With r2SCAN+U, we obtain for Co2O4Si (space group #227) an average Co Bader charge of 1.41 e, an average Si Bader charge of 3.30 e and an average O Bader charge of -1.53 e.

With r2SCAN+U, we obtain for Li5Mn6O12 (space group #1) an average Li Bader charge of 0.91 e, an average Mn Bader charge of 1.81 e and an average O Bader charge of -1.28 e.